DFT results

1T-Ta2CS2
functional: r2SCAN+D3
net moment: 0.00 μB/atom